Task: estimate the r2SCAN meta-GGA result for hexagonal CsZnBe3F9 in #188.
Answer: mean electron effective mass 0.61 electron masses

Q: What does mTASK give for trigonal HgCd2Zn3Te6 in #156?
A: The mean electron effective mass is 0.12 electron masses.

Q: What does r2SCAN meta-GGA give for monoclinic Mg2SiTe3Se in #8?
A: The mean electron effective mass is 0.66 electron masses.

Task: estimate the r2SCAN+rVV10 result for Sc2VTe4 in Cm.
Answer: mean electron effective mass 0.82 electron masses

Task: estimate the r2SCAN meta-GGA result for Sr2CuO2F2 in I4/mmm.
Answer: mean electron effective mass 0.80 electron masses

Q: What does r2SCAN+rVV10 give for monoclinic Pb3Pa2Se8 in #12?
A: The mean electron effective mass is 4.70 electron masses.

Q: What does HISS give for tetragonal Ag2CdGeTe4 in #82?
A: The mean electron effective mass is 0.11 electron masses.

Task: estimate the r2SCAN+rVV10 result for orthorhombic Rb3AuI2 in #71.
Answer: mean electron effective mass 1.10 electron masses

Q: What does DFT (PBEsol) give for monoclinic Lu2Bi4O9 in #12?
A: The mean electron effective mass is 1.19 electron masses.

Task: estimate the GAM result for rhombohedral CdGaPSe in #160.
Answer: mean electron effective mass 0.07 electron masses

Q: What does r2SCAN meta-GGA give for monoclinic Li4TiTe3O12 in #3?
A: The mean electron effective mass is 6.60 electron masses.

Q: What does HSE06+D3 give for triclinic C4H4Br2 in #2 (keeping the C4H4I2 lattice)?
A: The mean electron effective mass is 1.77 electron masses.

Q: What does r2SCAN meta-GGA give for orthorhombic Rb2LiAgBr2Cl2 in #25?
A: The mean electron effective mass is 0.40 electron masses.

Q: What does r2SCAN+rVV10 give for monoclinic Tl3Ac2UTe6 in #12?
A: The mean electron effective mass is 0.70 electron masses.

Task: estimate the r2SCAN+U result for Zn2V3O8 in C2/m.
Answer: mean electron effective mass 7.80 electron masses

Task: estimate the r2SCAN+U result for NiCr(PO4)2 in P21/m.
Answer: mean electron effective mass 5.50 electron masses

Task: estimate the r2SCAN+rVV10 result for trigonal RbGaSbH in #156.
Answer: mean electron effective mass 0.09 electron masses

Task: estimate the r2SCAN meta-GGA result for monoclinic LiBS2O8 in #7.
Answer: mean electron effective mass 0.68 electron masses

Task: estimate the r2SCAN meta-GGA result for orthorhombic Nb2Pt3S8 in #55.
Answer: mean electron effective mass 0.59 electron masses

Task: estimate the r2SCAN+rVV10 result for monoclinic RbTl2GeS3 in #12.
Answer: mean electron effective mass 0.75 electron masses

Q: What does r2SCAN meta-GGA give for monoclinic KTl2PuF6 in #12?
A: The mean electron effective mass is 0.57 electron masses.

Task: estimate the r2SCAN meta-GGA result for rhombohedral Mg3Sn(CO3)4 in #155.
Answer: mean electron effective mass 3.20 electron masses

Q: What does DFT-LDA give for PbSnSe2 in Amm2 (remark: doubtful: the gap is so narrow that the bands may be inverted)?
A: The mean electron effective mass is 0.17 electron masses.

Task: estimate the DFT (PBEsol) result for hexagonal BaMgPH in #186.
Answer: mean electron effective mass 0.39 electron masses